First-principles data

Compound  Symmetry  Functional  Result
Ir2TaB2  Cc, No. 9  r2SCAN  current spin polarisation (positive for majority spin) 0.0 %; minimum plasma frequency over all directions 1.91 eV; ω_p (maximum over directions) 3.03 eV; ρλ figure of merit 23.5 10⁻¹⁶ Ω m²; best-axis ρλ product 18.8 10⁻¹⁶ Ω m²; resistivity–mean free path product along the least favorable axis 42.1 10⁻¹⁶ Ω m²
SnRh  P2_1/c, No. 14  r2SCAN  current spin polarisation (positive for majority spin) 0.0 %; minimum plasma frequency over all directions 1.56 eV; ω_p (maximum over directions) 2.38 eV; ρλ figure of merit 44.8 10⁻¹⁶ Ω m²; best-axis ρλ product 34.4 10⁻¹⁶ Ω m²; resistivity–mean free path product along the least favorable axis 68.1 10⁻¹⁶ Ω m²
NaHf2S4  P2/m  r2SCAN+rVV10  current spin polarisation (positive for majority spin) 0.0 %; root-mean-square Fermi speed ⟨v_F²⟩^(1/2) 5.36 10⁵ m/s; minimum plasma frequency over all directions 1.03 eV; ρλ figure of merit 25.3 10⁻¹⁶ Ω m²; best-axis ρλ product 16.5 10⁻¹⁶ Ω m²; resistivity–mean free path product along the least favorable axis 227.2 10⁻¹⁶ Ω m²
RhSc3C4  Immm, No. 71  r2SCAN+rVV10  current spin polarisation (positive for majority spin) 0.0 %; root-mean-square Fermi speed ⟨v_F²⟩^(1/2) 4.29 10⁵ m/s; minimum plasma frequency over all directions 1.47 eV; ρλ figure of merit 17.9 10⁻¹⁶ Ω m²; best-axis ρλ product 11.7 10⁻¹⁶ Ω m²; resistivity–mean free path product along the least favorable axis 91.4 10⁻¹⁶ Ω m²
LuNiGe2Si  Cmmm  r2SCAN  current spin polarisation (positive for majority spin) 0.0 %; minimum plasma frequency over all directions 2.47 eV; ω_p (maximum over directions) 5.15 eV; ρλ figure of merit 19.7 10⁻¹⁶ Ω m²; best-axis ρλ product 14.3 10⁻¹⁶ Ω m²; resistivity–mean free path product along the least favorable axis 59.7 10⁻¹⁶ Ω m²
CoBaP2  Cmcm, No. 63  r2SCAN  current spin polarisation (positive for majority spin) 0.0 %; minimum plasma frequency over all directions 0.40 eV; ω_p (maximum over directions) 0.81 eV; ρλ figure of merit 345.6 10⁻¹⁶ Ω m²; best-axis ρλ product 208.7 10⁻¹⁶ Ω m²; resistivity–mean free path product along the least favorable axis 680.8 10⁻¹⁶ Ω m²
ZrIrSi  Pnma  r2SCAN  current spin polarisation (positive for majority spin) 0.0 %; minimum plasma frequency over all directions 2.41 eV; ω_p (maximum over directions) 3.33 eV; ρλ figure of merit 18.6 10⁻¹⁶ Ω m²; best-axis ρλ product 15.3 10⁻¹⁶ Ω m²; resistivity–mean free path product along the least favorable axis 26.0 10⁻¹⁶ Ω m²
CsRuPt3P2  Amm2  r2SCAN  current spin polarisation (positive for majority spin) 0.0 %; minimum plasma frequency over all directions 0.57 eV; ω_p (maximum over directions) 2.79 eV; ρλ figure of merit 33.6 10⁻¹⁶ Ω m²; best-axis ρλ product 22.8 10⁻¹⁶ Ω m²; resistivity–mean free path product along the least favorable axis 255.4 10⁻¹⁶ Ω m²
IrNiLuB  P3_212, No. 153  PBE  current spin polarisation (positive for majority spin) 0.0 %
PtPdLi2  Pnnm, No. 58  r2SCAN+rVV10  current spin polarisation (positive for majority spin) 0.0 %; root-mean-square Fermi speed ⟨v_F²⟩^(1/2) 8.49 10⁵ m/s; minimum plasma frequency over all directions 3.24 eV; ρλ figure of merit 10.3 10⁻¹⁶ Ω m²; best-axis ρλ product 6.8 10⁻¹⁶ Ω m²; resistivity–mean free path product along the least favorable axis 35.7 10⁻¹⁶ Ω m²
Bi5Ba4Te3  P4/mmm, No. 123  r2SCAN  current spin polarisation (positive for majority spin) 0.0 %; minimum plasma frequency over all directions 0.86 eV; ω_p (maximum over directions) 3.72 eV; ρλ figure of merit 36.6 10⁻¹⁶ Ω m²; best-axis ρλ product 25.8 10⁻¹⁶ Ω m²; resistivity–mean free path product along the least favorable axis 234.8 10⁻¹⁶ Ω m²
NiCaSi2  Cmcm, No. 63  r2SCAN+rVV10  current spin polarisation (positive for majority spin) 0.0 %; root-mean-square Fermi speed ⟨v_F²⟩^(1/2) 6.35 10⁵ m/s; minimum plasma frequency over all directions 3.86 eV; ρλ figure of merit 13.4 10⁻¹⁶ Ω m²; best-axis ρλ product 10.2 10⁻¹⁶ Ω m²; resistivity–mean free path product along the least favorable axis 20.1 10⁻¹⁶ Ω m²